Calculated properties

V2NiTe6 (#12) by r²SCAN+rVV10 -> minimum Ni–Te interatomic distance 2.47 Å, minimum V–Te interatomic distance 2.71 Å
Cu3NiLa4 (#6) by r²SCAN -> reflectance at 450 nm 52 %, reflectance at 550 nm 58 %, reflectance at 633 nm 62 %, reflectance at 650 nm 63 %
AgBaPoF (#129) by r²SCAN shifted to the HSE06 gap + spin-orbit coupling -> zero-frequency electronic refractive index 2.70, optical dielectric constant 7.28, index of refraction at 589 nm 3.04, double refraction at long wavelengths 0.150, Δn at 589 nm 0.143, E_onset (direct absorption, α = 1/μm) 1.19 eV
ScMn2O4 (#74) by r²SCAN+U -> effective mass of holes in the c direction 2.2 m_e, hole eff. mass (b direction) 4.8 m_e, mh* along a 5.8 m_e
UZr2TaC4 (R3m) by r²SCAN -> maximum atomic magnetic moment μ_max 1.18 μB, saturation magnetic polarisation Js 0.16 T, absolute spin polarisation at the Fermi level 53 %, E(lowest non-FM order) − E(FM) 6 meV per magnetic atom
C22H32N2O11 (P1) by r²SCAN+rVV10 -> energy above the convex hull 135 meV atom⁻¹, E_coh per atom 4.71 eV/atom, ρ_calc 1.44 g/cc
Ni2Pd3Au (Amm2) by r²SCAN -> formation energy from the elements -0.02 eV/atom
ordered AgI0.5Br0.5 (#122) by r²SCAN+rVV10 -> VB1–VB2 splitting 0.00 eV